Calculated properties

4H-SrMnO3 (space group P63/mmc, no. 194); r2SCAN+U; total spin moment per formula unit 0.00 μB
Rh4Ni3Ge (space group I4/mmm, no. 139); PBEsol+SOC; net magnetisation 1.11 μB per formula unit
RbNbO3 (space group P4mm, no. 99); r2SCAN+rVV10; total magnetic moment 0.00 μB/formula unit
CoPtAl (space group Cmcm); r2SCAN; total spin moment per formula unit 0.00 μB
Pb15TiO17 (space group Pmm2, no. 25); r2SCAN+rVV10; total magnetization per formula unit 0.00 μ_B
SbSBr (space group Pmmn); r2SCAN+D4; net moment 0.00 μB/formula unit
TmMnB4 (space group Pbam, no. 55); r2SCAN (remark: 4f moments left out); magnetic moment 0.00 μB per formula unit
TiTaO4 (space group Cmc21, no. 36); r2SCAN (remark: another spin order may be lower); magnetic moment 1.00 μB per formula unit